DFT results

Task: estimate the vdW-DF-cx result for Li4H3I (Pm-3m).
Answer: bulk modulus K 23 GPa